NbSSe$_{7}$W$_{3}$ (Pm, no. 6) by GFN1-xTB (tight binding) (remark: doubtful: it relaxed to a cell whose proportions differ from the given one's by over 8%) -> conventional cell volume (Z = 1) 217.8 Å³
LaPdPb (P-62m) by r2SCAN -> conventional cell volume (Z = 3) 225.4 Å³
O$_{6}$STe (P$\bar{1}$, no. 2) by r2SCAN+D4 -> conventional cell volume 203.5 Å³, number of atoms in the cell 16, volume per atom 12.72 Å³
B$_{3}$N$_{2}$P (Imm2, no. 44) by r2SCAN -> conventional cell volume (12 atoms) 92.69 Å³
LaFeSi3 (I4mm) by r2SCAN -> conventional cell volume (Z = 2) 169.5 Å³, volume per atom 16.95 Å³
seifertite (silicon(IV) oxide) (Pbcn, no. 60) by PBEsol -> conventional cell volume (Z = 4) 92.50 Å³, volume per atom 7.708 Å³
LaBiAl2O6 (P42/mcm) by PET-OMAD-S (machine-learned potential) -> conventional cell volume 216.3 Å³, number of atoms in the cell 20
silver indium ditelluride (R3m, no. 160) by r2SCAN -> conventional cell volume (hexagonal axes, 12 atoms) 411.4 Å³
Y4PtAu3 (Pmm2) by r2SCAN -> conventional cell volume 187.0 Å³, number of formula units Z 1
B$_{3}$CW$_{6}$ (Amm2, no. 38) by PBEsol -> conventional cell volume 226.2 Å³, number of formula units Z 2
carbon (Fd$\bar{3}$m, no. 227) by r2SCAN -> conventional cell volume (8 atoms) 45.14 Å³
lead(II) carbonate (R3m, no. 160) by PBEsol -> conventional cell volume (hexagonal axes, Z = 3) 195.8 Å³, volume per atom 13.05 Å³